DFT results

Crystal	Symmetry	Functional	Result
trigonal GaIn2B3Sb6	P3m1, #156	DFT-PBEsol	unit cell volume 292.2 Å³; number of atoms in the cell 12
monoclinic ZnHg5S6	Pm, #6	Stillinger-Weber (force field)	unit cell volume 290.1 Å³; number of formula units Z 1
tetragonal Ba2Mg3AgBi4	P-4m2, #115	r²SCAN+rVV10	unit cell volume 308.9 Å³; number of atoms in the cell 10
tetragonal Ti4CuAg	P4/mmm, #123	DFT (r2SCAN)	unit cell volume 96.84 Å³; number of formula units Z 1; volume per atom 16.14 Å³